{"compound": "LiCa3Ni2N3", "space_group": "Cccm, no. 66", "method": "r²SCAN", "remark": "the magnetic order is undecided", "total spin moment per formula unit [μB]": 2.00}
{"compound": "HfAg", "space_group": "P4/nmm", "method": "r²SCAN", "total magnetic moment [μB/formula unit]": 0.00}
{"compound": "BeCdGe2As4", "space_group": "I-4, no. 82", "method": "r2SCAN+rVV10", "total magnetic moment per formula unit [μB]": 0.00}
{"compound": "potassium plumbite", "space_group": "P-1, no. 2", "method": "r²SCAN", "total spin moment [μB/formula unit]": 0.00}
{"compound": "Rb3TlNp3S8", "space_group": "R-3m, no. 166", "method": "r2SCAN+rVV10", "total magnetic moment [μB per formula unit]": 9.0}
{"compound": "HfTi2C2", "space_group": "R-3m, no. 166", "method": "r²SCAN", "net moment [μB/formula unit]": 0.00}
{"compound": "IrCo11", "space_group": "P-62m, no. 189", "method": "BEEF-vdW", "remark": "another spin order may be lower", "total magnetic moment [μB/formula unit]": 18.78}
{"compound": "NdScGe", "space_group": "I4/mmm, no. 139", "method": "r2SCAN+rVV10", "remark": "4f moments left out", "magnetic moment [μB per formula unit]": 1.00}
{"compound": "NbNiCo4", "space_group": "F-43m, no. 216", "method": "LDA (VWN)", "total magnetic moment per formula unit [μB]": 3.57}
{"compound": "La2MgIn2", "space_group": "C2/m, no. 12", "method": "r²SCAN", "total magnetic moment [μB per formula unit]": 0.51}
{"compound": "TaMoSb", "space_group": "P4/nmm", "method": "r²SCAN", "magnetic moment per formula unit [μB]": 0.00}
{"compound": "CuCo5", "space_group": "Cmmm, no. 65", "method": "PBEsol+SOC", "remark": "another spin order may be lower", "magnetic moment [μB/formula unit]": 8.21}
{"compound": "Ag2AuBr6", "space_group": "P-1, no. 2", "method": "r2SCAN+rVV10", "magnetic moment [μB/formula unit]": 0.00}
{"compound": "KRbU2O6", "space_group": "Fm-3m, no. 225", "method": "PBEsol+SOC", "remark": "other calculations of this phase find no net moment", "magnetic moment [μB per formula unit]": 1.53}
{"compound": "C24H24MnN6O4", "space_group": "P-1, no. 2", "method": "r2SCAN+rVV10", "magnetic moment [μB/formula unit]": 0.00}
{"compound": "K3La2CeS6", "space_group": "C2/m, no. 12", "method": "r2SCAN+rVV10", "magnetic moment [μB/formula unit]": 1.00}
{"compound": "Nd2BiHfO4", "space_group": "P4/mmm", "method": "r²SCAN", "remark": "4f moments left out", "total spin moment per formula unit [μB]": 0.00}
{"compound": "B1 chromium nitride", "method": "PBEsol", "remark": "not the ground state", "magnetic moment [μB/formula unit]": 1.87}
{"compound": "CeMgSn2", "space_group": "I-42m, no. 121", "method": "r²SCAN", "net moment [μB/formula unit]": 1.01}
{"compound": "CoFeF6", "space_group": "P6/m, no. 175", "method": "r2SCAN+U", "remark": "the magnetic order is undecided", "M_tot per f.u. [μ_B]": 0.33}
{"compound": "Ag2MnSn", "space_group": "Fm-3m", "method": "TPSS", "remark": "another spin order may be lower", "total spin moment per formula unit [μB]": 4.20}
{"compound": "Cs2PdC2", "space_group": "P-3m1, no. 164", "method": "r²SCAN", "net magnetic moment [μB per formula unit]": 0.00}
{"compound": "La5Ag2Sb", "space_group": "I4/mcm, no. 140", "method": "r²SCAN", "net magnetic moment [μB/formula unit]": 1.45}
{"compound": "weberite-type Na2Te2O7", "method": "r²SCAN", "magnetic moment per formula unit [μB]": 0.00}
{"compound": "Na3CdNi2F9", "space_group": "P4/mmm, no. 123", "method": "r²SCAN", "magnetic moment [μB per formula unit]": 0.00}
{"compound": "AgCuCdSiSe4", "space_group": "Pc, no. 7", "method": "r²SCAN", "magnetic moment per formula unit [μB]": 0.00}
{"compound": "TcFe3Al2", "space_group": "Cmmm, no. 65", "method": "r²SCAN", "total magnetic moment [μB per formula unit]": 0.00}
{"compound": "CsCl-type TmAu", "space_group": "Pm-3m, no. 221", "method": "r²SCAN", "remark": "4f moments left out", "M_tot per f.u. [μ_B]": 0.00}
{"compound": "AcRu2In2B", "space_group": "Cmcm, no. 63", "method": "r²SCAN", "magnetic moment [μB/formula unit]": 0.00}
{"compound": "potassium hexabromohafnate", "space_group": "I4/m, no. 87", "method": "r2SCAN+rVV10", "M_tot per f.u. [μ_B]": 0.00}
{"compound": "Pb4MnS5", "space_group": "Pmmn, no. 59", "method": "r²SCAN", "net magnetic moment [μB/formula unit]": 0.00}
{"compound": "In2WO4", "space_group": "I4/mmm, no. 139", "method": "r²SCAN", "total magnetic moment per formula unit [μB]": 0.00}